Computed values

Task: estimate the r2SCAN result for a random alloy of BN0.923P0.077 [F-43m].
Answer: mean first-shell distance R for B–N pairs 1.58 angstrom and mean first-shell distance R for B–P pairs 1.80 angstrom

Task: estimate the DD-r2SCANH result for CaNiCo₂O₆ [R3̄, #148].
Answer: theoretical bandgap energy 2.67 eV